First-principles data

Calculations on Ga on Si(110) with r2SCAN yield an interface energy per unit area of 0.810 J/m^2.
Calculations on a Ta dopant on a Zr site in ZrS2 (R-3m, #166) with r2SCAN+rVV10 with HSE06 band edges (remark: further charges may be stable) yield an unpaired-spin count for q = +1 of 0.00 and an unpaired-spin count for q = 0 of 1.
With r2SCAN, we obtain for ZnNi2Ti (Fm-3m, #225) a plasma frequency ωp of 4.67 eV, a root-mean-square Fermi velocity of 3.94 ×10⁵ m/s and a λ × ρ0 of 9.08 ×10⁻¹⁶ Ω m².
With r2SCAN+rVV10, we obtain for HgTl4I6 (P4/mnc, #128) an E_hull of 0.0 meV atom⁻¹, a cohesive energy of the solid of 2.36 eV atom⁻¹, a theoretical density of 7.32 g cm⁻³ and an E_form (SOC) of -0.575 eV atom⁻¹.
With r2SCAN+U, we obtain for VTi4O8 (P1, #1) a stiffness matrix element C11 of 162 GPa, a stiffness matrix element C12 of 73.5 GPa, a stiffness matrix element C13 of 60.0 GPa, a stiffness matrix element C22 of 312 GPa, a stiffness matrix element C23 of 62.8 GPa and a stiffness matrix element C33 of 198 GPa.
With PBEsol, we obtain for Ag3K3P2 (R-3m, #166) a lowest zone-center optical phonon frequency (negative if imaginary) of 65.87 1/cm.
Calculations on PbHgSn2Se4 (Cccm) with PBEsol yield a volume of 26 A^3/atom.
With r2SCAN, we obtain for the (0 0 1) Ir2La5O12 surface (C2/m, #12) (terminated by a half-occupied layer of Ir, with 2 O beneath) a work function φ of 5.3 eV.
With r2SCAN with HSE06 band edges, we obtain for a Mo monovacancy in MoLa6O12 (R-3, #148) (in the growth that favours it most) a formation energy E_f of the defect with charge -2 for a Fermi level at the top of the valence band of 10.24 eV, a formation energy E_f of the defect with charge -3 for a Fermi level at the top of the valence band of 12.08 eV and a formation energy E_f of the defect with charge -6 for a Fermi level at the top of the valence band of 18.16 eV.
Calculations on DyCuAl3 (I4mm) with PBEsol yield a heat of formation of -0.4 eV atom⁻¹.
With r2SCAN, we obtain for W5Mo4 (P-3m1, #164) (on the lattice of Ta4W5) an electronic DOS in a window of about ±0.2 eV centered on the Fermi energy of 0.498 states/eV per atom, a shear modulus (VRH average) of 118.6 GPa, a modulus of elasticity (Hill average) of 304.6 GPa, a c11 of 387.0 GPa, a c12 of 152.1 GPa and a c13 of 165.9 GPa.
With r2SCAN, we obtain for Cs2HgPdF6 (I4/mmm) an electron density-of-states effective mass of 2.6 m_e, a 300 K effective density of conduction-band states NC of 1.1e+20 per cm³, an energy separation between the two lowest conduction bands of 1.96 eV, a mh* of 3.8 m_e, a density of states effective mass of holes of 4.7 m_e and a hole effective density of states (Nv) at 300 K of 2.6e+20 per cm³.
With RPA@r2SCAN, we obtain for Hf2MgN (R3m, #160) an energy relative to the R-3m phase of 8.72 meV atom⁻¹.
Calculations on TlH3Se (P21/c, #14) with r2SCAN+rVV10 yield an electron band mass of 0.64 m_e.
With r2SCAN shifted to the HSE06 gap, we obtain for VSrAsO6 (P-31c, #163) an absorption threshold for vertical transitions at α = 1 μm⁻¹ of 3.56 eV, a computed onset–gap separation (E_onset − E_gap) of 0.41 eV, an absorption threshold for vertical transitions at α = 10 μm⁻¹ of 3.76 eV, a direct absorption coefficient at 589 nm of 0.00 per μm and a maximum theoretical PV efficiency for a 0.5-micrometer-thick absorber (direct absorption only) of 1.2 %.
With PBEsol, we obtain for a Fe dopant on a Mn site in AlMn2B2 (P4/mbm, #127) (1 in 12) a substitution energy of 0.2 eV.
With r2SCAN with HSE06 band edges, we obtain for antifluorite Mg2Si a p-type pinning energy E_pin(p) − E_VBM of -0.31 eV and an n-type doping limit (E_CBM − EF) of -0.67 eV.
With r2SCAN+SOC, we obtain for hole transport in MgCaLiSiN3 (C2/m, #12) a maximum power factor per unit relaxation time (PF/τ) at 300 K of 7.4 ×10¹⁰ W/(m K² s), a maximum power factor per unit relaxation time (PF/τ) at 600 K of 20 ×10¹⁰ W/(m K² s) and a maximum power factor per unit relaxation time (PF/τ) at 900 K of 31 ×10¹⁰ W/(m K² s).
With HISS, we obtain for Rh2In3 (P-3m1) a lowest zone-center optical phonon frequency (negative if imaginary) of 109.5 1/cm.
Calculations on Nb3Zr2Si4 (P21/c, #14) with r2SCAN yield a computed bandgap of 0.0 eV.
Calculations on NdTeCl (P4/nmm) (at 300 K) with r2SCAN+rVV10 yield a cubic-to-harmonic force ratio in percent at classical thermal displacements of 16, a percent 4-phonon contribution to τ⁻¹ of heat-carrying phonons of 7 and a percentage of lattice thermal conductivity from wave-like tunnelling of 3.
Calculations on InCuCoZr (F-43m, #216) with r2SCAN yield a number of 5s electrons per indium atom in filled states of 1.2, an occupied In 5s band centre relative to EF of -6.87 eV, a number of 5p electrons per indium atom in filled states of 2.8 and an occupied In 5p band centre relative to EF of -3.25 eV.
With r2SCAN, we obtain for Ba2Nb7O8Cl2 (I4/mmm) a heat of formation of -2.4 eV atom⁻¹.
Calculations on Sn substituting for As (site 2 of 5) in In4Al3P2As5 (P1) (1 in 10) with AK13 yield a computed largest gap near EF of 0.991 eV and a computed energy gap between occupied and unoccupied states of 0.000 eV.